First-principles data

Crystal	Space group	Method	Result
La12Fe6Sb	Im-3	r2SCAN	energy above hull 177 meV/atom; cohesive energy 4.08 eV/atom; states at Fermi level 0.97 per eV per atom; unenhanced Sommerfeld coefficient 43.3 mJ/(mol K²); density 6.41 g/cm³; formation energy with spin-orbit coupling 0.004 eV/atom
YScPd6	P4/mmm	r2SCAN	energy above hull 4 meV/atom; cohesive energy 4.96 eV/atom; states at Fermi level 0.47 per eV per atom; unenhanced Sommerfeld coefficient 8.88 mJ/(mol K²); density 9.76 g/cm³